1. AgZn2PuO6 (space group P1): r2SCAN+U volume of the unit cell 131.9 Å³, number of atoms in the cell 10
2. tetragonal B2AsP (space group I-42d): hybrid DFT (HSE06) cell volume (16 atoms) 200.3 Å³
3. hexagonal HgZn3Al2 (space group P63/mmc): DFT (r2SCAN) unit cell volume (12 atoms) 198.5 Å³, volume per atom 16.54 Å³
4. orthorhombic TaPt6Pb (space group Amm2): EAM (force field) (remark: doubtful: it relaxed to a cell whose proportions differ from the given one's by over 8%) cell volume V 855.9 Å³, number of atoms in the cell 48
5. trigonal Os2Pt2H (space group P-3m1): r2SCAN+rVV10 unit cell volume (10 atoms) 126.9 Å³
6. fluorite CdF2: revPBE+D3 unit cell volume (12 atoms) 164.3 Å³
7. monoclinic ZrRu2O5 (space group C2/m): DFT (r2SCAN) cell volume V (16 atoms) 184.5 Å³
8. tetragonal VNb2 (space group I4/mmm): rev-vdW-DF2 volume of the unit cell 98.73 Å³, number of formula units Z 2